Task: estimate the r2SCAN result for KOsF6 [R-3].
Answer: bulk modulus B0 20 GPa

Q: What does r2SCAN+rVV10 with HSE06 band edges give for cobalt substituting for magnesium (Co_{Mg}) in zincblende magnesium selenide (remark: further charges may be stable)?
A: The ZPL energy for electron capture by the +1 charge state is 3.20 eV, the Franck–Condon shift for electron capture at charge +1 is 0.35 eV, the mean phonon energy Eph for capture of an electron by the +1 charge state is 34 meV, the lower bound on the Huang–Rhys factor S for electron capture in charge state +1 is 10.2, the classical barrier for nonradiative electron capture in the +1 charge state is 5.87 eV and the photoluminescence peak energy for radiative recombination of a conduction-band electron with the defect in charge state +1 is 2.85 eV.

Task: estimate the r2SCAN result for Pt3Ca2Ge5 [#72].
Answer: mean atomic volume 18.9 Å^3/atom

Task: estimate the r2SCAN result for Fe5Co3 [Pmmm].
Answer: magnetization 2.45 T and spin polarization at EF -6 %